DFT-r2SCAN gives ScTa₆Sn₆ (space group P6/mmm, No. 191) a Sn 5p PDOS per atom integrated over occupied states of 2.8 and a band center ε_5p − EF of occupied Sn states of -3.19 eV. DFT-r2SCAN predicts that Gd2ZrO5 (space group Cmcm) has an elastic compliance constant s11 at T = 0 K of 6.76 1/TPa, an elastic compliance constant s22 at T = 0 K of 5.56 1/TPa, an elastic compliance constant s33 at T = 0 K of 5.02 1/TPa, an elastic compliance constant s12 at T = 0 K of -2.59 1/TPa, an elastic compliance constant s13 at T = 0 K of -1.40 1/TPa and an elastic compliance constant s23 at T = 0 K of -1.16 1/TPa.